Simulation summary

Q: What does r2SCAN meta-GGA give for Li4CuPu3Se8 in C2/m?
A: The volume per atom is 23.0 Å³/atom.